Calculated properties

r2SCAN+rVV10 predicts that C₁₆H₁₆O₂S [P1̄] has a stiffness matrix element C24 of -5.8 GPa, a stiffness matrix element C25 of 1.9 GPa, a stiffness matrix element C26 of 0.6 GPa, a stiffness matrix element C34 of -3.4 GPa, a stiffness matrix element C35 of 1.0 GPa and a stiffness matrix element C36 of 0.8 GPa.
HSE06 gives ZrSe2S [P21/m] a calculated smallest valence-to-conduction band separation at the same k-point of 1.37 eV.